Simulation summary

| Formula | Symmetry | System | Functional | Remark | Result |
|---|---|---|---|---|---|
| silver magnesium indium selenide (AgMg2InSe4) | Cm, #8 | Ni substitutional on Mg (Ni_Mg), at (0.23, 0, 0.58) on Wyckoff site 2a, growth optimized to form this defect | r²SCAN+rVV10 with HSE06 band edges | further charges may be stable | formation energy (charge 0, Fermi level at VBM) 0.61 eV; formation energy (charge -1, Fermi level at VBM) 1.90 eV |
| CdS | P63mc | N on S's site, site 2b at 1/3 2/3 0.96, in the growth that favours it most | r²SCAN+rVV10 with HSE06 band edges | - | formation energy (charge +3, Fermi level at VBM) 2.94 eV; formation energy (charge +2, Fermi level at VBM) 3.00 eV; formation energy (charge 0, Fermi level at VBM) 3.39 eV; formation energy (charge -1, Fermi level at VBM) 4.09 eV |
| copper magnesium vanadium oxide (CuMgVO4) | Cmcm, #63 | Al substitutional on Mg (Al_Mg), in the growth environment that most promotes this defect | r²SCAN with HSE06 band edges | further charges may be stable | formation energy (charge +1, Fermi level at VBM) -0.30 eV; formation energy (charge 0, Fermi level at VBM) 1.64 eV |
| wurtzite ZnO | P6_3mc, #186 | Ga substitutional on Zn (Ga_Zn), in the growth environment that most promotes this defect | r²SCAN with HSE06 band edges | further charges may be stable | formation energy (charge +1, Fermi level at VBM) -2.51 eV |
| WOF4 | I4, #79 | F vacancy (V_F), in the growth environment that most promotes this defect | r²SCAN+rVV10 with HSE06 band edges | - | formation energy (charge +1, Fermi level at VBM) -3.06 eV; formation energy (charge 0, Fermi level at VBM) 1.50 eV; formation energy (charge -1, Fermi level at VBM) 8.16 eV |
| C13H8AgF3N2O3S2 | P-1, #2 | H vacancy (V_H), 2i, frac. coords. 0.47 0.64 0.51, atomic μ fixed by the host's decomposition phases | r²SCAN+rVV10 with HSE06 band edges | - | formation energy (charge +1, Fermi level at VBM) 1.15 eV; formation energy (charge 0, Fermi level at VBM) 1.67 eV; formation energy (charge -1, Fermi level at VBM) 4.01 eV |
| tetragonal TiZn2O4 | - | native Ti interstitial (Ti_i), in the growth environment that most promotes this defect | r²SCAN with HSE06 band edges | further charges may be stable | formation energy (charge +4, Fermi level at VBM) -8.70 eV; formation energy (charge +3, Fermi level at VBM) -5.72 eV |
| AgHg2AlS4 | I-42m | Si on Al's site, in the growth that favours it most | r²SCAN with HSE06 band edges | - | formation energy (charge +1, Fermi level at VBM) -1.15 eV; formation energy (charge 0, Fermi level at VBM) 0.41 eV |
| silver beryllium tin selenide (Ag2BeSnSe4) | I-4, #82 | Se vacancy (V_Se), in the growth environment that most promotes this defect | r²SCAN+rVV10 with HSE06 band edges | further charges may be stable | formation energy (charge 0, Fermi level at VBM) 1.48 eV |
| lanthanum indium oxide (La3InO6) | Cmc2_1, #36 | In vacancy (V_In), in the growth environment that most promotes this defect | r²SCAN with HSE06 band edges | further charges may be stable | formation energy (charge +2, Fermi level at VBM) 1.07 eV; formation energy (charge +1, Fermi level at VBM) 2.14 eV; formation energy (charge 0, Fermi level at VBM) 3.40 eV; formation energy (charge -1, Fermi level at VBM) 4.87 eV; formation energy (charge -3, Fermi level at VBM) 8.20 eV |
| AgCd2InSe4 | I-42m | Ag on Cd's site, in the growth that favours it most | r²SCAN+rVV10 with HSE06 band edges | - | formation energy (charge 0, Fermi level at VBM) 0.95 eV; formation energy (charge -1, Fermi level at VBM) 1.11 eV |
| MgGe2O5 | P-1 | interstitial Ge, in the growth that favours it most | r²SCAN with HSE06 band edges | - | formation energy (charge +4, Fermi level at VBM) -6.59 eV; formation energy (charge +2, Fermi level at VBM) -0.83 eV; formation energy (charge +1, Fermi level at VBM) 3.23 eV; formation energy (charge 0, Fermi level at VBM) 6.18 eV |
| Ta3N5 | Cmcm | Fe on Ta's site, site 8f at 0 0.13 0.56, in equilibrium with the phases into which the crystal would decompose | r²SCAN with HSE06 band edges | further charges may be stable | formation energy (charge -3, Fermi level at VBM) 8.44 eV |
| polar orthorhombic HfO2 | Pca2_1, #29 | Pd in an interstitial position (Pd_i), in the growth environment that most promotes this defect | r²SCAN with HSE06 band edges | further charges may be stable | formation energy (charge -2, Fermi level at VBM) 14.96 eV; formation energy (charge -3, Fermi level at VBM) 20.18 eV; formation energy (charge -4, Fermi level at VBM) 25.93 eV |
| palladium selenide (PdSe2) | P2_1/c, #14 | Sb substitutional on Se (Sb_Se), in the growth environment that most promotes this defect | r²SCAN+rVV10 with HSE06 band edges | further charges may be stable | formation energy (charge -1, Fermi level at VBM) 1.43 eV |
| gamma-Ca2SiO4 | - | Nd substitutional on Ca (Nd_Ca), Wyckoff position 4c at (0.22, 0.25, 0.49), growth conditions giving the defect its lowest formation energy | r²SCAN with HSE06 band edges | further charges may be stable | formation energy (charge +1, Fermi level at VBM) -4.02 eV |
| Sr3AlAs3 | Cmce | C on As's site, site 8f at 0 0.21 0.4, in the growth that favours it most | r²SCAN+rVV10 with HSE06 band edges | - | formation energy (charge +2, Fermi level at VBM) 2.15 eV; formation energy (charge +1, Fermi level at VBM) 2.24 eV; formation energy (charge 0, Fermi level at VBM) 2.12 eV; formation energy (charge -1, Fermi level at VBM) 2.56 eV |
| rubidium sodium rhenium oxide (Rb2Na3ReO6) | C2/m, #12 | Na-on-Rb antisite (Na_Rb), in the growth environment that most promotes this defect | r²SCAN with HSE06 band edges | - | formation energy (charge +2, Fermi level at VBM) -1.84 eV; formation energy (charge +1, Fermi level at VBM) -1.24 eV; formation energy (charge 0, Fermi level at VBM) -0.02 eV; formation energy (charge -1, Fermi level at VBM) 3.67 eV |
| Li2KAsSe4 | I-42m, #121 | F substitutional on Se (F_Se), in the growth environment that most promotes this defect | r²SCAN+rVV10 with HSE06 band edges | - | formation energy (charge +1, Fermi level at VBM) 1.15 eV; formation energy (charge 0, Fermi level at VBM) 1.55 eV; formation energy (charge -1, Fermi level at VBM) 2.66 eV |
| WSb2O6 | P-1 | C on O's site, site 2i at 0.02 0.74 0.94, in the growth that favours it most | r²SCAN with HSE06 band edges | - | formation energy (charge +4, Fermi level at VBM) -3.11 eV; formation energy (charge +2, Fermi level at VBM) 0.63 eV; formation energy (charge -1, Fermi level at VBM) 6.55 eV; formation energy (charge -2, Fermi level at VBM) 7.87 eV |
| Ag2MgGeS4 | I-4 | F on S's site, in the growth that favours it most | r²SCAN with HSE06 band edges | further charges may be stable | formation energy (charge +1, Fermi level at VBM) 0.53 eV; formation energy (charge -1, Fermi level at VBM) 3.65 eV |
| HfCu2Te2Se | C2/m, #12 | Cu vacancy (V_Cu), 4i site, fractional coordinates 0.29, 0, 0.58, growth regime where this defect forms most readily | r²SCAN with HSE06 band edges | - | formation energy (charge 0, Fermi level at VBM) 0.39 eV; formation energy (charge -1, Fermi level at VBM) 0.42 eV |
| Hf2N2Se | P6_3/mmc, #194 | Se vacancy (V_Se), in the growth environment that most promotes this defect | r²SCAN with HSE06 band edges | further charges may be stable | formation energy (charge +2, Fermi level at VBM) -0.55 eV; formation energy (charge +1, Fermi level at VBM) 0.53 eV; formation energy (charge 0, Fermi level at VBM) 1.97 eV |
| half-Heusler RhZrSb | - | Se substitutional on Sb (Se_Sb), in the growth environment that most promotes this defect | r²SCAN with HSE06 band edges | further charges may be stable | formation energy (charge +1, Fermi level at VBM) 0.18 eV; formation energy (charge 0, Fermi level at VBM) 1.68 eV |